Computed values

## Ag2HfTiO5 (P1)
r²SCAN results
calculated minimum vertical gap between the valence and conduction bands: 0.49 eV

## HfSe3 (P21/m), F dopant on a Se site, Wyckoff position 2e at (0.74, 0.25, 0.45)
DD-RSH-CAM results
donor level (0/+) above E_v: 0.98 eV
donor level (0/+) below E_c: 0.04 eV

## HgCo(SeCN)4 (I-4)
r²SCAN results
cobalt electric field gradient (V_zz): 0.29 ×10²¹ V/m²
η_Q(Co): 0.00
magnitude of the Co quadrupole coupling constant: 2.93 MHz
maximum cobalt nuclear quadrupole resonance (NQR) frequency: 0.628 MHz
η_Q(C): 0.00

## La2CoNiC (P4/mmm)
r²SCAN results
orbital-resolved DOS at E_F for La 5d (eV⁻¹ per La atom): 0.46
orbital-resolved DOS at E_F for La 4f (eV⁻¹ per La atom): 0.043
orbital-resolved DOS at E_F for Co 3d (eV⁻¹ per Co atom): 0.51
orbital-resolved DOS at E_F for Ni 3d (eV⁻¹ per Ni atom): 0.41
orbital-resolved DOS at E_F for C 2p (eV⁻¹ per C atom): 0.076